Within r2SCAN, AlTi2N MAX phase is found to have a cell volume (Z = 2) of 104.5 Å³.